Simulation summary

CsBeUS<sub>4</sub> (No. 11)
functional: r2SCAN+rVV10
hole eff. mass (b direction): 0.29 m_e
hole mass along the a-axis: 0.65 m_e

Pd<sub>3</sub>Bi<sub>4</sub> (No. 12)
functional: r²SCAN
reflectance at 450 nm: 59 %
reflectance at 550 nm: 68 %
reflectance at 633 nm: 68 %
reflectance at 650 nm: 69 %